Calculated properties

Calculations on Pt (001) bonded to zinc blende-structured BN (110) with r2SCAN+rVV10 (remark: this method failed its lab check) yield an interfacial work of separation of 1.93 J/m^2, a min(W_sep, 2γ_metal) of 1.93 J/m^2 and a contact angle (CA) of 103 degrees.
With r2SCAN+rVV10, we obtain for LaPd3 (100) [Pm-3m]/NaTlO2 (10-14) [R-3m] (remark: this method failed a lab check: work of separation) an interfacial work of separation of 2.61 J/m^2.
Calculations on monoclinic Na2HoTmSe4 (sodium holmium thulium selenide) (space group P2/m) with hybrid DFT (HSE06) (remark: 4f levels left out) yield a theoretical minimum direct energy gap of 2.66 eV.
Calculations on CB electrons in orthorhombic Ca3VN3 (calcium vanadium nitride) (space group Cmcm) with HSE06 with spin–orbit coupling yield a thermoelectric power (TEP) at 600 K with doping of 1e+18 per cubic centimetre of -745 uV/K, a thermoelectric power (TEP) at 600 K with doping of 1e+19 per cubic centimetre of -546 uV/K, a thermoelectric power (TEP) at 600 K with doping of 1e+20 per cubic centimetre of -350 uV/K and a thermoelectric power (TEP) at 600 K with doping of 1e+21 per cubic centimetre of -163 uV/K.
Calculations on the arsenic–vacancy complex (As_Te–V_Te) in CdTe (cadmium telluride) with DFT (r2SCAN) (remark: the host may rearrange around As_Te–v_Te(-1)) yield a (+/−) thermodynamic transition level above the valence band edge of 0.99 eV.
With r2SCAN+rVV10, we obtain for C18H17BrN2O2 (space group P21) an E_above_hull of 209 meV atom⁻¹, a cohesive energy Ec of 5.01 eV/atom and a crystal density of 1.66 g cm⁻³.
Calculations on orthorhombic RbPbNpO6 (rubidium lead neptunium oxide) (space group Imma) with DFT (r2SCAN) yield an EFG Vzz (Rb) of -1.47 ×10²¹ V/m², a quadrupole asymmetry parameter for rubidium of 0.11, an abs(CQ) for Rb of 4.74 MHz, a highest NQR transition frequency for Rb of 2.38 MHz, an EFG Vzz (Pb) of -44.7 ×10²¹ V/m² and a quadrupole asymmetry parameter for lead of 0.06.
With r2SCAN+rVV10, we obtain for monoclinic Na3Y2NpSe6 (sodium yttrium neptunium selenide) (space group C2/m) a conduction-band effective mass of 0.52 m_0.
Calculations on Ga2AmSe4 (space group Cccm) with r2SCAN+rVV10 yield a magnitude of the Am spin magnetic moment with spin-orbit coupling of 6.44 μ_B.
Calculations on MnCrNbO6 (space group P42nm) with r2SCAN+U yield a theoretical minimum direct energy gap of 1.29 eV.
Calculations on NiF3 (space group R-3) with DFT (r2SCAN) yield a crystal density of 4.52 g cm⁻³, an energy relative to competing phases of -109 meV atom⁻¹ and a cohesive energy Ec of 3.77 eV/atom.
With DFT (r2SCAN), we obtain for tetragonal Hf2TiAgN (hafnium titanium silver nitride) (space group P4/mmm) a nearest-neighbour Ti–N distance of 2.05 Å, a nearest-neighbour Hf–N distance of 2.21 Å and a nearest-neighbour Hf–Ag distance of 3.02 Å.
Calculations on tetragonal LaRuIrB2 (lanthanum ruthenium iridium boride) (space group I-4m2) with DFT (r2SCAN) yield a density of states at the Fermi energy including spin-orbit interaction of 0.21 per eV per atom and an atomisation energy per atom including spin-orbit effects of 6.43 eV/atom.
With r2SCAN with HSE06 band edges, we obtain for an oxygen-site vacancy (V_O) in monoclinic ordered Zr0.5Ti0.5O2 (space group P2/c) (at (0.24, 0.08, 0.59), Wyckoff 4g, synthesis conditions most conducive to this defect) (remark: further charges may be stable) a ΔHf (EF = E_VBM + Eg/2) of -0.90 eV.
Calculations on tetragonal Pb3Sn2Se5 (lead tin selenide) (space group I4/mmm) with DFT (r2SCAN) (remark: doubtful: the gap is so narrow that the bands may be crossed or inverted) yield a theoretical lowest direct band-gap energy E_dir of 0.047 eV.
With DFT (r2SCAN), we obtain for Pt2AuSi4 (space group R-3m) an absorption cross section per particle volume (C_abs/V) for a small sphere immersed in water, 400 to 700 nm of 19 μm²/μm³ and an absorption cross section per particle volume (C_abs/V) for a small sphere immersed in water, 700 to 1350 nm of 5.6 μm²/μm³.
Calculations on orthorhombic Ca-Y-Zn-Ga compound CaYZn2Ga4 (space group Amm2) with DFT (r2SCAN) yield a theoretical E_gap of 0.0 eV.
Calculations on tetragonal Mg-Rh-Zn-Sn compound MgRh4Zn2Sn (space group P4/mmm) with DFT (r2SCAN) yield a colour parameter L* of 78, a CIELAB a* (+ red, − green) of -2, a CIE 1976 b* coordinate of 1 and a C* (CIELAB color) of 2.
With r2SCAN+U, we obtain for triclinic CaFe2(P2O7)2 (112) (space group P-1) (O termination above O and O) a surface energy σ of 0.8 J/m^2.
With CHGNet 0.3.0 (machine-learned potential), we obtain for cubic Pt-Cu compound PtCu (space group Pm-3m) (remark: doubtful: the cell is unstable against strain in DFT) an elastic tensor component C11 of 145.2 GPa, an elastic tensor component C12 of 184.1 GPa and an elastic tensor component C44 of 49.75 GPa.
Calculations on monoclinic BAl2As2Sb (space group Pm) with DFT-PBEsol yield a bulk modulus B0 of 79 GPa.
Calculations on tetragonal LiP7 (lithium phosphide) (space group I4_1/acd) with DFT (r2SCAN) yield a m* of holes parallel to the (001) plane of 4.0 m_0 and a mh* (∥ c) of 1.5 m_0.
With DFT (r2SCAN), we obtain for Ni5GeP2 (space group Immm) an interband contribution to ε2 at 0.5 eV of 87, an interband contribution to ε2 at 0.75 eV of 55, an interband contribution to ε2 at 1 eV of 34, an interband contribution to ε2 at 1.25 eV of 27, an interband contribution to ε2 at 1.5 eV of 19 and an interband contribution to ε2 at 2 eV of 15.
Calculations on zinc replacing arsenic (Zn_As) (9-fold site) in hexagonal CaRh6As4 (calcium rhodium arsenide) (space group P-6m2) (1 out of 12) with MACE-MPA-0 (machine-learned potential) yield a ΔE_sub of 0.9 eV.
Calculations on Gd3AgO6 (space group P-1) with DFT (r2SCAN) yield a V/N of 14 Å³/atom.
Calculations on antiperovskite Mn3ZnN (100) (space group Pm-3m) with DFT (r2SCAN) (remark: on the MnZn side of (100), next to Mn and Zn) yield a r2SCAN energy of H2 fragments coadsorbed on neighboring sites of -0.07 eV.
Calculations on cubic Rb2ZnMnF6 (rubidium zinc manganese fluoride) (space group Fm-3m) with hybrid DFT (HSE06) yield a theoretical E_gap of 4.9 eV.
Calculations on holes in Sr2InF7 (space group P21/c) with r2SCAN with spin–orbit coupling (remark: The holes are so heavy that they may hop rather than move in bands, which the calculation assumes) yield a thermoelectric power (TEP) at 900 K with doping of 1e+18 per cubic centimetre of 912 uV/K, a thermoelectric power (TEP) at 900 K with doping of 1e+19 per cubic centimetre of 714 uV/K, a thermoelectric power (TEP) at 900 K with doping of 1e+20 per cubic centimetre of 516 uV/K and a thermoelectric power (TEP) at 900 K with doping of 1e+21 per cubic centimetre of 318 uV/K.
Calculations on cubic Ca-La-Pd-Au compound CaLaPdAu (space group F-43m) with DFT (r2SCAN) yield a 11 component of the elastic stiffness tensor in Voigt notation of 102 GPa, a 12 component of the elastic stiffness tensor in Voigt notation of 51.4 GPa and a 44 component of the elastic stiffness tensor in Voigt notation of 21.4 GPa.
With r2SCAN+U, we obtain for Rh2O3(II)-type Fe2O3 a number of electrons in occupied 3d states per Fe atom of 5.7, a centre of gravity of the occupied Fe 3d states with respect to the top of the valence band of -5.79 eV, a number of electrons in occupied 2p states per O atom of 5.2 and a centre of gravity of the occupied O 2p states with respect to the top of the valence band of -3.08 eV.
Calculations on CdHgSTe (space group Pmm2) with r2SCAN+rVV10 (remark: doubtful: the gap is so narrow that the bands may be crossed or inverted) yield a theoretical E_gap of 0.1 eV.
Calculations on Zr3S5Te (space group P3m1) (at 6 GPa) with r2SCAN+D3(BJ)-ATM yield an average DOS within approximately ±0.2 eV of the Fermi level of 0.200 states/eV per atom.